First-principles data

Q: What does DFT-PBEsol give for tetragonal PbTiO3 in P4mm (at 5 GPa)?
A: The Hill shear modulus is 72.78 GPa, the polycrystalline Young's modulus (Hill) is 188.2 GPa, the elastic stiffness c11 is 315.1 GPa, the elastic stiffness c12 is 127.6 GPa and the elastic stiffness c13 is 106.8 GPa.
In experiments on PbTiO3 (P4mm) at ambient pressure, the Young's modulus is 81 GPa (298 K). In experiments on PbTiO3 (tetragonal, P4mm) at ambient pressure, the C11 is 237 GPa, the C12 is 90 GPa and the C13 is 70 GPa.